Calculated properties

crystal	space group	theory	mean atomic volume [Å^3/atom]
Be8Sn7GeAs12P4	P1, No. 1	r2SCANh	21
CuAuGeSe3	Pca21, No. 29	r2SCAN+rVV10	24